DFT results

Ga2GeO5 [Cmcm], conduction electrons
functional: HSE06 + SOC
S (900 K, doping 1e+18 cm⁻³): -477 μV K⁻¹
S (900 K, doping 1e+19 cm⁻³): -282 μV K⁻¹
S (900 K, doping 1e+20 cm⁻³): -113 μV K⁻¹

CrNi2Pd9 [P4/mmm]
functional: r2SCAN meta-GGA
highest spin moment in any atom-centred sphere: 3.33 μ_B